* Al2S2Se (space group C2/m, monoclinic): DFT-LDA unit cell volume (Z = 4) 405.4 Å³
* YIn3AlN5 (space group Imm2): r²SCAN unit cell volume (20 atoms) 298.2 Å³, volume per atom 14.91 Å³
* rutile vanadium(IV) oxide: CHGNet 0.3.0 (machine-learned potential) (remark: doubtful: it relaxed to a cell whose proportions differ from the given one's by over 8%) unit cell volume (6 atoms) 61.81 Å³
* ordered CdS0.25Se0.25Te0.5 (space group P3m1, trigonal): PBEsol+D3(BJ) unit cell volume (8 atoms) 230.9 Å³, volume per atom 28.86 Å³
* ZrTi2Cr2N5 (space group R3m, rhombohedral): GGA-PBE unit cell volume (hexagonal axes) 293.1 Å³, number of atoms in the cell 30
* Ga2AlPAs2 (space group I-4m2, tetragonal): r²SCAN+D3(BJ) unit cell volume (12 atoms) 261.8 Å³
* ordered Ga0.5In0.5As (space group P-4m2, tetragonal): GGA-PBEsol unit cell volume 203.5 Å³, number of atoms in the cell 8
* Ga2Se2S (space group Cm, monoclinic): HSE06+D3(BJ) unit cell volume (Z = 4) 425.5 Å³
* Sr2AuP (space group R3m, rhombohedral): PET-OMat-S (machine-learned potential) unit cell volume (hexagonal axes) 388.4 Å³, number of atoms in the cell 12, volume per atom 32.36 Å³
* ZnCl2 (space group P-3m1): DFT-LDA unit cell volume 59.09 Å³, number of atoms in the cell 3
* ZnTe (zinc telluride) (space group P63mc, hexagonal): PET-OMat-S (machine-learned potential) unit cell volume 354.6 Å³, number of formula units Z 6
* ordered In0.5Ga0.5Sb0.5As0.5 (space group R3m, rhombohedral): GGA-PBE unit cell volume (hexagonal axes) 718.1 Å³, number of atoms in the cell 24, volume per atom 29.92 Å³
* RuCo5Cu2 (space group P-6m2, hexagonal): PET-OMat-S (machine-learned potential) unit cell volume 92.83 Å³, number of atoms in the cell 8
* ordered Ge0.25Si0.75O2 (space group Fmm2, orthorhombic): PET-MAD-S 1.6 (machine-learned potential) unit cell volume (48 atoms) 878.1 Å³
* ordered Sn0.25Si0.75O2 (space group Cmmm, orthorhombic): GGA-PBEsol unit cell volume (24 atoms) 213.2 Å³
* Al2Ga3N3As2 (space group C2, monoclinic): GGA-PBEsol unit cell volume 293.2 Å³, number of formula units Z 2